Simulation summary

monoclinic AgInO(AsO4) in P21/c
functional: r2SCAN+rVV10
total magnetic moment per atom: 0.00 Bohr magnetons per atom

Ba3Sr8Ca3 in C2/m
functional: r2SCAN meta-GGA
Ba 5d partial density of states at the Fermi level per eV per Ba atom: 0.89
Sr 4d partial density of states at the Fermi level per eV per Sr atom: 0.68
Ca 3d partial density of states at the Fermi level per eV per Ca atom: 0.51

tetragonal Fr3Mn2Cl7 in I4/mmm
functional: HSE06 hybrid DFT
theoretical energy gap: 5.29 eV

Fm-3m CaF2(111) on P63mc CuI(11-20)
functional: r2SCAN+rVV10
work of interfacial separation: 0.201 J m⁻²
smallest cross-interface atomic separation: 2.15 Å
interfacial dipole energy: -0.531 eV

SrMg2Bi2 (0001)/Bi2Te2S (0001)
functional: r2SCAN+rVV10
work of interfacial separation: 0.38 J m⁻²
smallest cross-interface atomic separation: 3.08 Å

triclinic Gd2Cu(SO4)2(TeO3)2 in P-1
functional: r2SCAN meta-GGA
total magnetic moment per atom: 0.00 Bohr magnetons per atom

BaNdCuO2(BO3) in P4bm
functional: r2SCAN meta-GGA
K/μ: 1.87
longitudinal sound velocity: 5.67 km s⁻¹
transverse wave speed c_T: 3.17 km s⁻¹
v_m: 3.53 km s⁻¹
T_Debye: 450 K
minimum phonon thermal conductivity: 1.2 W/(m K)

monoclinic Zn3TeO6 in P21/c
functional: r2SCAN meta-GGA
Te-site V_zz: -4.05 ×10²¹ V/m²
EFG asymmetry parameter η at the Te site: 0.41

monoclinic CrTa2S6 in C2/m
functional: r2SCAN+rVV10
volume magnetization μ_0M: 0.17 T
DOS spin polarization at E_F: -48 %

K2ZnGeTe4 in I-42m
functional: QSGW
minimum direct band gap (QSGW): 2.12 eV

tetragonal VMn2 in I4/mmm
functional: r2SCAN meta-GGA
modulus of rigidity: 76 GPa
Young's modulus: 179 GPa

monoclinic IrCo2 in C2/m
functional: DFT (PBEsol)
formation enthalpy: 0.03 eV atom⁻¹

tetragonal Mg4PdAl in I422
functional: EAM (force field)
frequency of the lowest Γ-point optical mode (negative values denote imaginary frequencies): 83.48 cm⁻¹

cubic Ba2CdNbO6 in Fm-3m, (100) surface
functional: r2SCAN meta-GGA
workfunction: 3.99 eV

SrAg4Cd in Cmmm, (131) surface
functional: r2SCAN meta-GGA
surface energy γ: 0.78 J m⁻²

orthorhombic MgPt2Si in Cmcm
functional: r2SCAN meta-GGA
B_0: 157 GPa

4H-SiC, defect pair of a Si-on-C antisite and an O dopant on a C site
functional: r2SCAN meta-GGA
metastable E(+1/+2) - E_VBM: 1.31 eV
metastable E(0/+1) - E_VBM: 1.06 eV

rhombohedral Cr4Co8Al3Ge in R-3m
functional: r2SCAN meta-GGA
average Bader charge of Cr: 0.67 e
average Bader charge of Co: -1.05 e
average Bader charge of Al: 1.95 e
average Bader charge of Ge: -0.12 e

monoclinic K2CuVCl6 in C2
functional: r2SCAN+U+rVV10
Cu quadrupolar coupling magnitude: 8.21 MHz
highest-frequency Cu NQR line: 4.30 MHz
V-site V_zz: -7.07 ×10²¹ V/m²
EFG asymmetry parameter η at the V site: 0.37
V quadrupolar coupling magnitude: 8.89 MHz
highest-frequency V NQR line: 1.88 MHz

tetragonal Ag2CuInSe4 in I-42m
functional: r2SCAN meta-GGA
4d orbital population per Ag atom (occupied states): 9.7
occupied Ag 4d band centre relative to E_F: -4.28 eV
3d orbital population per Cu atom (occupied states): 9.6
occupied Cu 3d band centre relative to E_F: -2.01 eV
5s orbital population per In atom (occupied states): 1.1
occupied In 5s band centre relative to E_F: -6.12 eV

monoclinic CsLiOs2O8 in C2/m
functional: r2SCAN meta-GGA
formation enthalpy: -1.36 eV atom⁻¹

cubic Ce2Ac2O7 in Fd-3m
functional: r2SCAN meta-GGA
convex hull distance ΔE_hull: 0.0 meV/atom
E_coh: 6.86 eV atom⁻¹
D_calc: 7.60 g/cm³
E_form (SOC): -3.693 eV atom⁻¹

monoclinic NH4Gd(C2O4)2·H2O in P2/c
functional: r2SCAN+rVV10
volume magnetization μ_0M: 0.37 T

monoclinic TlPb3Br7 in C2/m
functional: r2SCAN+rVV10
d_NN(Pb–Br): 2.98 Å
d_NN(Tl–Br): 3.28 Å